With MACE-MPA-0 (machine-learned potential), we obtain for Al1 Pd1 [P2<sub>1</sub>3] a unit-cell volume (Z = 4) of 117.0 Å³.
Calculations on Mo3 Si2 W3 [R32] with GGA-PBEsol yield a unit-cell volume (hexagonal axes) of 348.7 Å³, a number of formula units Z of 3 and a volume per atom of 14.53 Å³.
With HSE, we obtain for As1 Ca1 P2 [P-1] a unit-cell volume (8 atoms) of 169.7 Å³.
With r²SCAN, we obtain for B1 C4 Ga3 K4 [Imm2] a unit-cell volume (Z = 2) of 393.6 Å³.